First-principles data

HSE06 gives CoMn$_2$Zn (space group No. 99) a conventional cell volume (4 atoms) of 61.48 Å³.
HSE06 gives Al$_3$GaO$_6$ (space group No. 8) a unit-cell volume of 768.0 Å³ and a number of formula units Z of 8.
r2SCAN+rVV10 gives Tl2SrXeS2 (space group R-3m) a volume of the conventional unit cell (hexagonal axes) of 624.8 Å³ and a number of atoms in the cell of 18.
PET-OMat-S (machine-learned potential) gives Y4LaAl5 (space group P4/mmm) a cell volume (Z = 1) of 241.2 Å³.
r2SCAN predicts that Ga$_2$IrPdSr (space group No. 119) has a cell volume of 194.4 Å³ and a number of formula units Z of 2.
PET-OMAD-S (machine-learned potential) predicts that Mo$_5$N$_8$W$_3$ (space group No. 12) (remark: doubtful: the cells may differ in a second way, such as a distortion that only some of them made, so their differences needn't come from the stated change) has a unit cell volume of 315.3 Å³ and a number of formula units Z of 2.
rVV10 predicts that Mo$_3$S$_8$V (space group No. 25) has a unit cell volume of 219.3 Å³ and a number of formula units Z of 1.
LDA gives MnNi (space group No. 123) a unit cell volume (2 atoms) of 20.74 Å³.
PBEsol gives Br$_3$CsPb (space group No. 140) a unit cell volume (Z = 4) of 784.3 Å³ and a volume per atom of 39.22 Å³.
PBEsol gives ReW$_2$ (space group No. 69) a unit cell volume (Z = 4) of 184.3 Å³ and a volume per atom of 15.36 Å³.
r2SCAN predicts that CaBe2Ge2-type Pd$_2$Sb$_2$Sr has a unit cell volume of 234.6 Å³, a number of atoms in the cell of 10 and a volume per atom of 23.46 Å³.
PBEsol predicts that LaLuO$_8$Ta$_2$ (space group No. 5) has a cell volume V (24 atoms) of 303.3 Å³ and a volume per atom of 12.64 Å³.